r2SCAN+D4 predicts that rhombohedral Na2SiSeO6 (R3, #146) (under biaxial strain of +2.25% in the (11-20) plane) has a strain energy Es of 7.124 meV atom⁻¹ and a mean in-plane stress σ∥ (positive = tensile) of 4.678 GPa.
r2SCAN+U+rVV10 shifted to the HSE06 gap gives rhombohedral VMg3Cl8 (R-3m, #166) a static refractive index n(0) of 1.73, a high-frequency dielectric constant of 2.99, a n(589 nm) of 1.75, a birefringence Δn at long wavelengths of 0.033, a double refraction for 589 nm light of 0.035 and a constringence of 52.
r2SCAN + spin-orbit coupling gives orthorhombic Bi2S3 (remark: The undoped crystal's own electrons and holes change the coefficient by 10 μV/K or more up to 10¹⁸ per cm³ at 900 K, and the second set's often at heavier doping and lower temperature too. Those values hang on the gap, and on giving electrons and holes the same relaxation time. r2SCAN usually makes a gap too narrow) a ratio of electrical conductivity to relaxation time at 600 K without doping of 0.00012 ×10¹⁸ per Ω m s and a ratio of electrical conductivity to relaxation time at 900 K without doping of 0.0083 ×10¹⁸ per Ω m s.
DFT (r2SCAN) gives monoclinic ZnGe2F6 (C2/c, #15) a per-atom electron population of the occupied Zn(3d) states of 10, a band center ε_3d − E_VBM of occupied Zn states of -4.05 eV, a per-atom electron population of the occupied Ge(4s) states of 1.7, a band center ε_4s − E_VBM of occupied Ge states of -3.72 eV, a per-atom electron population of the occupied Ge(4p) states of 0.9 and a band center ε_4p − E_VBM of occupied Ge states of -3.46 eV.
DFT-PBEsol predicts that La4PTe3 (R-3m) has an enthalpy of formation of -1.63 eV per atom.
r2SCAN + spin-orbit coupling gives tetragonal PdIrFe2 (P4/mmm, #123) an orbital magnetic moment of iron with spins along c of 0.077 μB and an iron orbital moment m_orb for S ∥ a of 0.066 μB.
DFT (r2SCAN) predicts that skutterudite Os4PrSb12 has a real permittivity ε′ at 633 nm of 16 and an imaginary part of the relative permittivity at 633 nm of 17.
DFT (r2SCAN) predicts that tetragonal AlCdAu2Li4 (P-4m2, #115) has an optical reflectivity R at 450 nm of 72 %, an optical reflectivity R at 550 nm of 85 %, an optical reflectivity R at 633 nm of 88 % and an optical reflectivity R at 650 nm of 88 %.
hybrid DFT (HSE06) gives the (111) surface of Cr (Pm-3n) (6.8 Å film) (remark: doubtful: it includes the strain energy of another functional's geometry) a γ_surf of 3.88 J m-2. Experimentally, Cr (bcc, Im-3m) has a mean surface energy of 2.2 J/m².
DFT (r2SCAN) gives cubic Ru4Ca3Si4 (I-43m, #217) an absorption cross section per particle volume (C_abs/V) for a small sphere immersed in water, 400 to 700 nm of 22 μm²/μm³ and an absorption cross section per particle volume (C_abs/V) for a small sphere immersed in water, 700 to 1350 nm of 6.4 μm²/μm³.
r2SCAN with HSE06 band edges predicts that Zn vacancy in α-ZnP2O6 (C2/c) has a double acceptor level (−1/−2) above Ev of 2.57 eV and a double acceptor level (−1/−2) below Ec of 4.51 eV.
r2SCAN+rVV10 gives hexagonal AgCsBrF (P63mc, #186) an in-plane (ab) hole effective mass of 0.94 m_e and a mh* along c of 38 m_e.
optB88-vdW gives tetragonal Ta2Si (I4/mcm, #140) a calculated electronic band gap of 0.00 eV. In experiments on it, the band gap is 0 eV (metallic, no gap).
hybrid DFT (HSE06) predicts that a H interstitial (H(i)) in hexagonal CuY3GeS7 (P63, #173) has a transition level (+1/−1) above Ev of 1.53 eV and a transition level (+1/−1) below Ec of 1.33 eV.
DFT (r2SCAN) gives DyCoSn (Pnma) a total mag. moment w/o 4f contribution of 0.00 μB per formula unit.
r2SCAN+rVV10 predicts that Pnma MoO3(100) on C2/m As2Te3(001) has an interface separation energy of 0.25 J m-2, a shortest interatomic distance across the interface of 2.86 angstrom and an interfacial dipole energy of 1.40 eV.